Computed values

| Crystal | Theory | Remark | Electron barrier height [eV] | Hole barrier height [eV] |
|---|---|---|---|---|
| P63/mmc Zr(0001) on I-43m Li3NbO4(110) | r2SCAN+rVV10 with HSE06 band edges | this method failed a lab check: a barrier's change between two metals on one substrate | 0.58 | 4.90 |